First-principles data

## zinc diazide (Zn(N3)2) (C2)
r²SCAN results
phonon entropy Sph(50 K): 21.0 J/(mol K)
phonon entropy Sph(100 K): 55.3 J/(mol K)
phonon entropy Sph(200 K): 110.6 J/(mol K)
phonon entropy Sph(298 K): 153.3 J/(mol K)
phonon entropy Sph(600 K): 243.6 J/(mol K)
phonon entropy Sph(1000 K): 320.6 J/(mol K)

## AgTaO3 (R3c)
r²SCAN results
constant-volume heat capacity (Cv, 50 K): 28.5 J/(mol K)
constant-volume heat capacity (Cv, 100 K): 56.5 J/(mol K)
constant-volume heat capacity (Cv, 200 K): 88.0 J/(mol K)
constant-volume heat capacity (Cv, 298 K): 102.5 J/(mol K)
constant-volume heat capacity (Cv, 600 K): 117.5 J/(mol K)
constant-volume heat capacity (Cv, 1000 K): 122.0 J/(mol K)

## Y4Co3 (P-3)
r²SCAN results
ΔE_hull: 92 meV atom⁻¹
cohesive energy: 4.39 eV per atom
DOS at the Fermi level: 0.48 per eV per atom
Sommerfeld constant without mass enhancement: 7.84 mJ/(mol K²)
mass per unit volume: 5.73 g/cc

## Nb6PdPt (Pm-3)
r²SCAN results
ΔE_hull: 24 meV atom⁻¹
cohesive energy: 6.36 eV per atom
DOS at the Fermi level: 1.06 per eV per atom
Sommerfeld constant without mass enhancement: 20.00 mJ/(mol K²)
mass per unit volume: 10.3 g/cc
formation enthalpy with spin-orbit coupling: -0.318 eV per atom